r2SCAN+rVV10 run on CdPuCl6 [C2/m, #12] finished: distance to the convex hull = 47 meV/atom, energy of cohesion = 3.45 eV per atom, ρ = 4.31 g/cm³, energy of formation including the spin-orbit interaction = -1.847 eV per atom
r2SCAN+rVV10 run on Ba6Ge2NF [P21/c, #14] finished: distance to the convex hull = 0.0 meV/atom, energy of cohesion = 3.95 eV per atom, ρ = 5.26 g/cm³
r²SCAN run on Na3Pa2TaN6 [C2/m, #12] finished: distance to the convex hull = 31 meV/atom, energy of cohesion = 5.69 eV per atom, ρ = 7.72 g/cm³, energy of formation including the spin-orbit interaction = -1.313 eV per atom
r2SCAN+rVV10 run on NaPb2YBr8 [P2/m, #10] finished: distance to the convex hull = 35 meV/atom, energy of cohesion = 3.46 eV per atom, ρ = 4.77 g/cm³, energy of formation including the spin-orbit interaction = -1.454 eV per atom
r2SCAN+rVV10 run on SrLaAuTe2Se [Cmcm] finished: distance to the convex hull = 73 meV/atom, energy of cohesion = 4.50 eV per atom, ρ = 7.01 g/cm³, energy of formation including the spin-orbit interaction = -1.542 eV per atom
r2SCAN+rVV10 run on Cs2PSe5 [P-1, #2] finished: distance to the convex hull = 1 meV/atom, energy of cohesion = 3.11 eV per atom, ρ = 4.15 g/cm³
r²SCAN run on CsSbBrF3 [P-1, #2] finished: distance to the convex hull = 0.0 meV/atom, energy of cohesion = 3.58 eV per atom, ρ = 4.35 g/cm³, energy of formation including the spin-orbit interaction = -2.372 eV per atom
r2SCAN+rVV10 run on Sr2MgSe3 [Pnma, #62] finished: distance to the convex hull = 55 meV/atom, energy of cohesion = 4.33 eV per atom, ρ = 4.41 g/cm³
r2SCAN+rVV10 run on Cs5As2Cl2 [Cmce, #64] finished: distance to the convex hull = 16 meV/atom, energy of cohesion = 2.76 eV per atom, ρ = 4.07 g/cm³
r²SCAN run on Ca2GeS4 [Ama2, #40] finished: distance to the convex hull = 40 meV/atom, energy of cohesion = 4.41 eV per atom, ρ = 2.87 g/cm³ [experiment: Ca2GeS4 (orthorhombic, Pnma): density = 2.66 g/cm³ (calculated from X-ray cell)]
r²SCAN run on Na2CuMgCl5 [Cmc21, #36] finished: distance to the convex hull = 38 meV/atom, energy of cohesion = 3.34 eV per atom, ρ = 2.67 g/cm³
r2SCAN+rVV10 run on Y3Ag3Bi4 [I-43d, #220] finished: distance to the convex hull = 123 meV/atom, energy of cohesion = 3.83 eV per atom, ρ = 9.24 g/cm³, energy of formation including the spin-orbit interaction = -0.528 eV per atom
r2SCAN+rVV10 run on K2U2SnTe6 [C2/m, #12] finished: distance to the convex hull = 29 meV/atom, energy of cohesion = 3.92 eV per atom, ρ = 5.63 g/cm³, energy of formation including the spin-orbit interaction = -0.976 eV per atom
r2SCAN+U run on Mn2VO6 [P42/mnm] finished: distance to the convex hull = 16 meV/atom, ρ = 4.99 g/cm³
r2SCAN+U run on BaPuCl6 [R-3] finished: distance to the convex hull = 24 meV/atom, ρ = 3.71 g/cm³
r2SCAN+rVV10 run on C10H18P2Sn [C2/c, #15] finished: distance to the convex hull = 134 meV/atom, energy of cohesion = 4.24 eV per atom, ρ = 1.75 g/cm³, energy of formation including the spin-orbit interaction = -0.059 eV per atom
r²SCAN run on CuAlF6 [R-3, #148] finished: distance to the convex hull = 37 meV/atom, energy of cohesion = 4.32 eV per atom, ρ = 3.99 g/cm³
r²SCAN run on Na3OsN2 [P21/c, #14] finished: distance to the convex hull = 49 meV/atom, energy of cohesion = 3.65 eV per atom, ρ = 4.71 g/cm³, energy of formation including the spin-orbit interaction = -0.153 eV per atom
r²SCAN run on Na3AuIn3O8 [C2/m] finished: distance to the convex hull = 67 meV/atom, energy of cohesion = 3.93 eV per atom, ρ = 6.22 g/cm³, energy of formation including the spin-orbit interaction = -1.495 eV per atom
r²SCAN run on Ba2NF [I41/amd, #141] finished: distance to the convex hull = 42 meV/atom, energy of cohesion = 4.36 eV per atom, ρ = 5.52 g/cm³
r²SCAN run on TlV2O4(IO3)3 [Ima2, #46] finished: distance to the convex hull = 6 meV/atom, energy of cohesion = 3.89 eV per atom, ρ = 5.14 g/cm³, energy of formation including the spin-orbit interaction = -1.126 eV per atom
r2SCAN+rVV10 run on Na4ZnAs2 [R-3m, #166] finished: distance to the convex hull = 14 meV/atom, energy of cohesion = 2.29 eV per atom, ρ = 2.77 g/cm³
r2SCAN+rVV10 run on C11H24N2O4 [P1, #1] finished: distance to the convex hull = 65 meV/atom, energy of cohesion = 4.35 eV per atom, ρ = 1.31 g/cm³
r2SCAN+U run on Ca2VO4 [Pbam] finished: distance to the convex hull = 24 meV/atom, ρ = 3.89 g/cm³
r²SCAN run on YNbPt2Sn2 [Pmn21, #31] finished: distance to the convex hull = 0.0 meV/atom, energy of cohesion = 5.68 eV per atom, ρ = 10.19 g/cm³, energy of formation including the spin-orbit interaction = -0.938 eV per atom
r2SCAN+rVV10 run on Pb2YInS5 [Cmc21] finished: distance to the convex hull = 20 meV/atom, energy of cohesion = 4.35 eV per atom, ρ = 5.88 g/cm³, energy of formation including the spin-orbit interaction = -1.121 eV per atom
r2SCAN+rVV10 run on VP2S6 [P1, #1] finished: distance to the convex hull = 35 meV/atom, energy of cohesion = 3.89 eV per atom, ρ = 2.66 g/cm³
r²SCAN run on Yb2LuBiO6 [P21/c] finished: distance to the convex hull = 155 meV/atom, energy of cohesion = 5.64 eV per atom, ρ = 9.69 g/cm³, energy of formation including the spin-orbit interaction = -2.838 eV per atom
r²SCAN run on Zn2SiO5 [Imm2, #44] finished: distance to the convex hull = 115 meV/atom, energy of cohesion = 4.60 eV per atom, ρ = 3.65 g/cm³
r²SCAN run on YMgGaS4 [Imma] finished: distance to the convex hull = 70 meV/atom, energy of cohesion = 4.50 eV per atom, ρ = 3.41 g/cm³
r2SCAN+rVV10 run on K3BiPu2Te6 [C2/m, #12] finished: distance to the convex hull = 3 meV/atom, energy of cohesion = 3.52 eV per atom, ρ = 5.97 g/cm³, energy of formation including the spin-orbit interaction = -1.169 eV per atom
r²SCAN run on AcMg2NbN4 [Pmn21, #31] finished: distance to the convex hull = 2 meV/atom, energy of cohesion = 5.32 eV per atom, ρ = 5.71 g/cm³, energy of formation including the spin-orbit interaction = -1.252 eV per atom